DFT results

MgSc (space group Pm-3m) | vdW-DF-cx | cell volume V: 45.64 Å³ | number of formula units Z: 1
monoclinic Al6N5Sb (space group Cm, monoclinic) | PBE | cell volume V: 333.3 Å³ | number of atoms in the cell: 24
Pd3In2Sb (space group Cmcm) | PBEsol | cell volume V (24 atoms): 475.4 Å³
orthorhombic CdMgO2 (space group Pmmn, orthorhombic) | MACE-MPA-0 (machine-learned potential) | cell volume V: 93.54 Å³ | number of formula units Z: 2